Calculated properties

According to DFT-PBE, BaCaF₂Cl₂ (R3̄m) has a volume of the unit cell (hexagonal axes) of 447.2 Å³ and a number of formula units Z of 3.
According to HISS, MgHg₄Te₅ (I4̄m2) has a volume of the unit cell of 687.5 Å³ and a number of formula units Z of 2.
According to DFT-PBEsol, 211 MAX phase Hf₂AlC has a volume of the unit cell of 130.2 Å³ and a number of formula units Z of 2.
At the DFT-r2SCAN level, Zn₂GeS₄ (I4̄) shows a volume of the unit cell of 290.1 Å³ and a number of atoms in the cell of 14.